Computed values

ordered Sn<sub>0.5</sub>Ge<sub>0.5</sub>O<sub>2</sub> (No. 47), +4.5% uniaxial deformation along [100]
functional: HSE
a-axis length: 3.168 angstrom
b lattice parameter: 6.390 angstrom
c lattice constant: 6.425 angstrom
calculated density: 6.519 g cm⁻³
mean nearest-neighbour distance: 1.943 angstrom
shortest Sn nearest-neighbour distance: 1.962 angstrom

AlCdCuTe<sub>3</sub> (No. 8), lead-for-copper substitution (Pb<sub>Cu</sub>), 1 in every 6 substituted
functional: DFT-LDA
remark: doubtful: it includes the strain energy of another functional's geometry
substitution energy E<sub>sub</sub>: 1.4 eV